DFT results

formula	symmetry	experimental value	method	remark	enthalpy of formation [eV per atom]
PbSe	I41/amd	PbSe (Fm-3m): formation enthalpy -99.997 kJ/mol	r2SCAN+rVV10	-	-0.63
SrAgAuSn2	I-4m2, #119	-	r2SCAN	-	-0.47
LaMn2Sb2	P-3m1, #164	-	r2SCAN	-	-0.69
Fe4Al3	I4/mmm	-	LDA	doubtful: it includes the strain energy of another functional's geometry	-0.20
Fe2Ni12AlGa	I4/mmm, #139	-	r2SCAN	doubtful: it includes the strain energy of another functional's geometry	-0.24
CuInSiTe4	I-4	-	r2SCAN	-	-0.25
Co5Si3	P63/mcm, #193	-	r2SCAN	-	-0.31
IrMgIn3	Pm-3m, #221	-	AM05	doubtful: it includes the strain energy of another functional's geometry	0.08